1. CrFeRuGe (F$\bar{4}$3m): r2SCAN meta-GGA mean atoms-in-molecules (AIM) basin volume for Cr 9.5 Å^3, mean atoms-in-molecules (AIM) basin volume for Fe 11.5 Å^3, mean atoms-in-molecules (AIM) basin volume for Ru 16.0 Å^3, mean atoms-in-molecules (AIM) basin volume for Ge 12.8 Å^3
2. Rb3AsBr6 (P2_1/c, No. 14): r²SCAN+rVV10 mean atoms-in-molecules (AIM) basin volume for Rb 29.1 Å^3, mean atoms-in-molecules (AIM) basin volume for As 15.8 Å^3, mean atoms-in-molecules (AIM) basin volume for Br 42.2 Å^3
3. Li$_{2}$SrZn$_{4}$ (I4/mmm): r2SCAN meta-GGA bulk modulus B$_{0}$ 40 GPa
4. C$_{5}$H$_{5}$ClIN (P2$_{1}$/m), -2.25% strain along [001], no Poisson relaxation: GW (G0W0 from r²SCAN) computed minimum direct band gap 4.711 eV